Computed values

With PBEsol+DMFT, we obtain for RuPtPdCu (space group F-43m) (on the lattice of FePtPdCu) a γ of 30.832 mJ/(mol K²).
Calculations on MoHfFeAl (space group P4mm) with PBEsol+DMFT yield a γ of 29.404 mJ/(mol K²).
Calculations on PtCo<sub>3</sub> (space group Imm2, no. 44) with PBEsol+DMFT yield a γ of 70.32 mJ/(mol K²).
With PBEsol+DMFT, we obtain for NbAu<sub>3</sub> (space group P4/mmm, no. 123) a γ of 6.168 mJ/(mol K²).
With PBEsol+DMFT, we obtain for Ta<sub>2</sub>Mo<sub>2</sub>CN<sub>3</sub> (space group Pmm2, no. 25) a γ of 7.840 mJ/(mol K²).
With PBEsol+DMFT, we obtain for TiRhCo4 (space group F-43m) a γ of 78.42 mJ/(mol K²).
Calculations on MgNiGaO<sub>4</sub> (space group Imma, no. 74) (+1% biaxial (100) strain at constant perpendicular cell length) with PBEsol+DMFT yield a γ of 26.852 mJ/(mol K²).
Calculations on LiCo<sub>2</sub>Si (space group Fm-3m, no. 225) with PBEsol+DMFT yield a γ of 4.784 mJ/(mol K²).
With PBEsol+DMFT, we obtain for Ti2BiAs3 (space group Fmm2) a γ of 1.596 mJ/(mol K²).
With PBEsol+DMFT, we obtain for Li<sub>3</sub>Ru (space group P6<sub>3</sub>/mmc, no. 194) (fixed Mg<sub>3</sub>Ru cell) a γ of 45.24 mJ/(mol K²).
With PBEsol+DMFT, we obtain for RuRhNiAg (space group Cmm2) a γ of 21.516 mJ/(mol K²).
Calculations on ScRhAuSn (space group I-4m2, no. 119) with PBEsol+DMFT yield a γ of 5.328 mJ/(mol K²).